Within rev-vdW-DF2, a two-dimensional crystal of GaTeSiAs [P3m1, No. 156] (thickness of 3 layers) is found to have an energy of cleavage of 0.3 J/m^2. Within rVV10, a two-dimensional crystal of MoTaS3Se [Pmc21, No. 26] (1-layer) is found to have an energy of cleavage of 0.5 J/m^2. Within rVV10, a two-dimensional crystal of cobalt(II) telluride [P4/nmm, No. 129] (thickness of 2 layers) is found to have an energy of cleavage of 0.6 J/m^2. Within r2SCAN+D3(BJ)+SOC, a two-dimensional crystal of TeSe2 [C2, No. 5] (thickness of 2 layers) is found to have an energy of cleavage of 0.4 J/m^2.